Calculated properties

When the platinum chromium telluride PtCrTe2 (C2/m, no. 12) is calculated with r2SCAN meta-GGA, the bulk modulus is 62 GPa.